Formula, Space group, Case, Functional, Result, experiment
Sb₂OS₂, "C2/m, no. 12", -, r²SCAN+rVV10, energy above hull (E_hull) 0.0 meV atom⁻¹; cohesive energy (E_coh) 3.62 eV atom⁻¹; D_calc 4.90 g/cm³; formation energy E_f calculated with spin–orbit coupling (SOC) -0.686 eV atom⁻¹, density 4.68 g/cm³ (kermesite)
Li₃SrVN₃, "R-3, no. 148", -, r²SCAN shifted to the HSE06 gap, RI at 589 nm (polarization ⊥ c) 2.46; c-axis refractive index at 589 nm 2.39, -
TlSeS, "P2₁/c, no. 14", -, HSE06, mean Tl-site bond distance (CN = 5) 2.775 Å, -
Cm5Tc2O12, C2/m, -, r²SCAN, nearest-neighbour bond length d(Tc–O) 1.95 Å; closest curium–oxygen separation 2.33 Å, -
Cs₃La₃Te₂S₄, "P1, no. 1", -, r²SCAN, average ε∞ 4.717; isotropically averaged refractive index n(λ → ∞) 2.172, -
K₂YBiSe₄, "P2/m, no. 10", -, DD-PBE0, computed band-gap energy 2.70 eV, -
Ra2MgP2, Cmc21, -, HSE06, computed band-gap energy 1.43 eV, -
Ca₂Ga₂GeO₇, "P2₁, no. 4", -, r²SCAN, E_f -2.49 eV atom⁻¹, -
LiCu3TiTe4, P-43m, +3% biaxial strain in the (111) plane, HSEsol+SOC, computed smallest valence-to-conduction band gap at the same k-point 2.086 eV; strain energy 8.065 meV atom⁻¹; mean in-plane stress (negative in compression) 1.745 GPa, -
BaPd₂Au₃, "P6/mmm, no. 191", -, r²SCAN, ρλ along the worst axis 19.4 ×10⁻¹⁶ Ω m², -
R-3m CsICl2(01-12) on F-43m ZnS(110), -, -, r²SCAN+rVV10, ideal work of separation 0.385 J m⁻²; smallest cross-interface atomic separation 2.48 Å; interface dipole potential step ΔV -0.546 eV, -
film of Pb(111) on ZrSiO₄(100), -, -, r²SCAN+rVV10 with HSE06 band edges, n-type barrier height 1.70 eV, -